[r²SCAN] Sr2SnSi (Amm2): colour CIELAB (L*) = 72, colour CIELAB (a*) = -3, colour CIELAB (b*) = 2, colour CIELAB (C*) = 3